First-principles data

At the r²SCAN with HSE06 band edges level, an In atom occupying a Zr lattice site (In_Zr) in O₂Zr (Pca2₁) (remark: further charges may be stable) shows an emission width at 300 K (electron capture at charge 0) of 0.64 eV.
According to DFT (r2SCAN), As₃Ga₅S₃ (Pmm2) has a shear modulus of 30.5 GPa, a Young's modulus of 76.4 GPa, a Poisson ratio of 0.25, a density of 4.42 g/cm³, a hydrostatic bulk modulus of 50.9 GPa and a universal anisotropy index of 1.1.
At the DFT (r2SCAN) level, Cr₃MnPd₁₂ (P4/mmm) shows a field gradient Vzz (Mn) of 0.14 ×10²¹ V/m², a field gradient's asymmetry (Mn) of 0.00, a quadrupole coupling size (Mn) of 1.09 MHz and a highest NQR line (Mn) of 0.327 MHz.
According to HISS, Al₄CaPb₂Pt₂Sr (Amm2) has a longitudinal speed of sound in a polycrystal of 3.967 km/s, a transverse speed of sound in a polycrystal of 2.144 km/s and an elastic Debye temperature of 253.7 K.
According to DFT (PBEsol), CaGa₂YZn₂ (P3̄m1) (+2% biaxial strain in (0001), no Poisson relaxation) has a density of states within about 0.2 eV of the Fermi level of 0.395 states/eV per atom, an energy relative to the unstrained cell of 7.631 meV/atom and a mean in-plane stress, positive in tension of 3.233 GPa.
According to r²SCAN shifted to the HSE06 gap, double perovskite BiLuO₆Sr₂ has an onset of direct absorption at 1 per μm of 3.90 eV, a calculated onset above band gap of 0.31 eV, an onset of direct absorption at 10 per μm of 4.15 eV, a direct absorption at 589 nm of 0.00 per μm and an efficiency of an ideal solar cell 0.5 μm thick by direct absorption of 0.1 %.
According to DFT (PBEsol), the (001) surface of CrO₄Sr (I4₁/a) (9.2 Å thick) has a surface ionization energy of 7.04 eV.
At the hybrid DFT (HSE06) level, BiNa₅O₁₄P₄ (P1̄) shows a calculated band gap of 6.04 eV.
At the DFT (r2SCAN) level, Ba4Pt3Cu (Pmm2) shows an absorption of a small sphere in water (400 to 700 nm) of 15 μm²/μm³ and an absorption of a small sphere in water (700 to 1350 nm) of 6.2 μm²/μm³.
At the DFT (r2SCAN) level, GeYb₂ (Pnma) shows an absorption of a small sphere in water (400 to 700 nm) of 13 μm²/μm³ and an absorption of a small sphere in water (700 to 1350 nm) of 6.5 μm²/μm³.
At the DFT (r2SCAN) level, the (331) surface of W3Mo (Fm-3m) shows a work function of 4.39 eV.
According to r²SCAN with HSE06 band edges, a C atom occupying an O lattice site (C_O) in O₇P₂Zr (Pnnm) (2c site at fractional coordinates (0, 0.5, 0), growth optimized for forming this defect) (remark: further charges may be stable; The perfect crystal gains by a distortion that a defect or a carrier set off in another calculation, so it is probably unstable at 0 K, and these numbers are for the undistorted form) has a formation energy with Fermi level at valence band top (charge 0) of 3.39 eV, a formation energy with Fermi level at valence band top (charge -1) of 7.15 eV and a formation energy with Fermi level at valence band top (charge -2) of 12.15 eV.
According to hybrid DFT (HSE06), Pb₃SSeSnTe₂ (Pmm2) ((001) in-plane biaxial strain of -0.8%) (remark: doubtful: the cells may differ in a second way, such as a distortion that only some of them made, so their differences needn't come from the stated change) has a calculated band gap of 0.36 eV.
According to HISS, Ir (R3̄m) has a density of states within about 0.2 eV of the Fermi level of 0.719 states/eV per atom and a mean Fermi velocity of 7.180 10⁵ m/s.
At the DFT (r2SCAN) level, Au₄Ca₁₁Sn₉ (Cmmm) shows a states at the Fermi level of 0.37 per eV per atom.
At the DFT (r2SCAN) level, InMgRhTi (P4mm) shows a states at the Fermi level of 0.25 per eV per atom.
At the hybrid DFT (HSE06) level, GeO₆TaY (P312) shows a calculated band gap of 5.12 eV.
At the DFT (r2SCAN) level, Ag₃Pd₆Ta (P2₁/m) shows a states at Fermi level with spin-orbit coupling of 0.40 per eV per atom.
At the DFT (r2SCAN) level, AgC4PN4F2 (Pbcm) shows an elastic constant (C44) of 0.6 GPa, an elastic constant (C55) of 6.9 GPa and an elastic constant (C66) of 4.2 GPa.
At the DFT (r2SCAN) level, Al₄C₂SSe (I4̄) shows an elastic constant (C11) of 181 GPa, an elastic constant (C12) of 78.3 GPa, an elastic constant (C13) of 87.0 GPa, an elastic constant (C33) of 171 GPa, an elastic constant (C44) of 99.8 GPa and an elastic constant (C66) of 86.6 GPa.
According to r²SCAN+rVV10, C₁₆H₂₀CoMo₆N₆O₂₂ (P1̄) has a magnetisation of 0.048 T.
According to r²SCAN+U+rVV10, Br₄CoTl₂ (P2₁/m) has an elastic constant (C44) of 6.2 GPa, an elastic constant (C55) of 9.1 GPa, an elastic constant (C66) of 1.4 GPa, an elastic constant (C15) of -5.9 GPa, an elastic constant (C25) of 0.7 GPa and an elastic constant (C35) of 4.8 GPa.
According to DFT (r2SCAN), BCo₅Si₂ (I4/mcm) has a density of 7.56 g/cm³.
At the HSE06 + SOC level, holes in Ag₃AsCa₂O₆ (C2/m) shows a highest power factor over relaxation time (300 K) of 13 ×10¹⁰ W/(m K² s), a highest power factor over relaxation time (600 K) of 36 ×10¹⁰ W/(m K² s) and a highest power factor over relaxation time (900 K) of 54 ×10¹⁰ W/(m K² s).